According to r2SCAN meta-GGA, millerite (NiS) has a unit cell volume (hexagonal axes) of 251.1 Å³, a number of atoms in the cell of 18 and a volume per atom of 13.95 Å³. At the SevenNet-l3i5 (machine-learned potential) level, In4HfZrSi2O14 in Cm shows a unit cell volume of 620.3 Å³, a number of atoms in the cell of 44 and a volume per atom of 14.10 Å³. At the SevenNet-l3i5 (machine-learned potential) level, VNi7 in I4/mmm shows a unit cell volume (Z = 2) of 175.5 Å³. According to rigid-ion Morse (force field), SiZrO4 in Cmmm (remark: doubtful: it relaxed to a cell whose proportions differ from the given one's by over 8%) has a unit cell volume of 126.2 Å³ and a number of formula units Z of 2. At the GGA-PBEsol level, Bi4PO4Br in C2/m shows a unit cell volume of 371.5 Å³ and a number of atoms in the cell of 20. At the HSE06 hybrid DFT level, wurtsalt ZnZrN2 in P3m1 shows a unit cell volume (Z = 1) of 49.00 Å³. At the rVV10 level, Ta3NbSe8 in R3m shows a unit cell volume (hexagonal axes) of 824.1 Å³ and a number of atoms in the cell of 36. At the GGA-PBEsol level, CsBr in P63/mmc shows a unit cell volume of 231.0 Å³ and a number of formula units Z of 2. According to MACE-MPA-0 (machine-learned potential), NbWSi4 in P21/m has a unit cell volume of 167.7 Å³ and a number of atoms in the cell of 12. According to r2SCAN meta-GGA, Ti16N15 in P4/mmm has a unit cell volume (31 atoms) of 302.9 Å³. At the GGA-PBEsol level, Ag3NbS3Se in R3m shows a unit cell volume (hexagonal axes, Z = 3) of 636.0 Å³. According to BEEF-vdW, Mn2Ni2Al7 in C2/m (remark: doubtful: the cells may be in different spin or electronic states, so their differences needn't come from the stated change) has a unit cell volume (22 atoms) of 300.6 Å³ and a volume per atom of 13.66 Å³. At the Stillinger-Weber (force field) level, Cd2STe in R3m shows a unit cell volume (hexagonal axes) of 698.9 Å³ and a number of atoms in the cell of 24. According to GGA-PBEsol, Sc2CuS4 in I4/mmm has a unit cell volume of 253.6 Å³ and a number of atoms in the cell of 14. At the r2SCAN meta-GGA level, cubic SrTiO3 shows a unit cell volume (Z = 1) of 59.98 Å³ and a volume per atom of 12.00 Å³. According to GGA-PBEsol, GaBP2 in R3m has a unit cell volume (hexagonal axes) of 187.5 Å³, a number of atoms in the cell of 12 and a volume per atom of 15.62 Å³.